[r2SCAN] UCo3B2 (P6/mmm, No. 191): optical reflectivity R at 450 nm = 57 %, optical reflectivity R at 550 nm = 56 %, optical reflectivity R at 633 nm = 58 %, optical reflectivity R at 650 nm = 58 %
[r2SCAN] CaRh2Sn2 (I4/mmm, No. 139): optical reflectivity R at 450 nm = 43 %, optical reflectivity R at 550 nm = 47 %, optical reflectivity R at 633 nm = 48 %, optical reflectivity R at 650 nm = 50 %
[r2SCAN] CaMgZn4 (F-43m, No. 216): optical reflectivity R at 450 nm = 80 %, optical reflectivity R at 550 nm = 75 %, optical reflectivity R at 633 nm = 67 %, optical reflectivity R at 650 nm = 69 %
[r2SCAN] La3Zr7Ir4 (C2/m, No. 12): optical reflectivity R at 450 nm = 46 %, optical reflectivity R at 550 nm = 52 %, optical reflectivity R at 633 nm = 57 %, optical reflectivity R at 650 nm = 58 %
[r2SCAN] La2PtSi2 (C2/m, No. 12): optical reflectivity R at 450 nm = 43 %, optical reflectivity R at 550 nm = 45 %, optical reflectivity R at 633 nm = 48 %, optical reflectivity R at 650 nm = 48 %
[r2SCAN] VAgAu2 (P4/mmm): optical reflectivity R at 450 nm = 60 %, optical reflectivity R at 550 nm = 65 %, optical reflectivity R at 633 nm = 65 %, optical reflectivity R at 650 nm = 65 %
[r2SCAN] Y2Pt4ZnSn3 (P-4m2, No. 115): optical reflectivity R at 450 nm = 38 %, optical reflectivity R at 550 nm = 40 %, optical reflectivity R at 633 nm = 51 %, optical reflectivity R at 650 nm = 52 %
[r2SCAN] Ba2Mg4AuGe3 (P-4m2, No. 115): optical reflectivity R at 450 nm = 47 %, optical reflectivity R at 550 nm = 36 %, optical reflectivity R at 633 nm = 39 %, optical reflectivity R at 650 nm = 39 %
[r2SCAN] PrPdSn (P-62m): optical reflectivity R at 450 nm = 48 %, optical reflectivity R at 550 nm = 48 %, optical reflectivity R at 633 nm = 50 %, optical reflectivity R at 650 nm = 52 %
[r2SCAN] Ba3Au3Zn8 (Immm, No. 71): optical reflectivity R at 450 nm = 50 %, optical reflectivity R at 550 nm = 51 %, optical reflectivity R at 633 nm = 57 %, optical reflectivity R at 650 nm = 57 %
[r2SCAN] Zr2IrAl8 (P4/mmm, No. 123): optical reflectivity R at 450 nm = 48 %, optical reflectivity R at 550 nm = 49 %, optical reflectivity R at 633 nm = 52 %, optical reflectivity R at 650 nm = 51 %
[r2SCAN] FeNi6Cu (P-6m2): optical reflectivity R at 450 nm = 65 %, optical reflectivity R at 550 nm = 67 %, optical reflectivity R at 633 nm = 68 %, optical reflectivity R at 650 nm = 69 %
[r2SCAN] La2Pd9Ag (P4/mmm, No. 123): optical reflectivity R at 450 nm = 49 %, optical reflectivity R at 550 nm = 46 %, optical reflectivity R at 633 nm = 46 %, optical reflectivity R at 650 nm = 46 %
[r2SCAN] CaScZrPt2 (I-4m2, No. 119): optical reflectivity R at 450 nm = 34 %, optical reflectivity R at 550 nm = 47 %, optical reflectivity R at 633 nm = 42 %, optical reflectivity R at 650 nm = 42 %
[r2SCAN] Fe2CoSi (P4mm, No. 99): optical reflectivity R at 450 nm = 55 %, optical reflectivity R at 550 nm = 56 %, optical reflectivity R at 633 nm = 57 %, optical reflectivity R at 650 nm = 58 %
[r2SCAN] bcc elemental iron (Im-3m, No. 229): optical reflectivity R at 450 nm = 47 %, optical reflectivity R at 550 nm = 51 %, optical reflectivity R at 633 nm = 52 %, optical reflectivity R at 650 nm = 52 %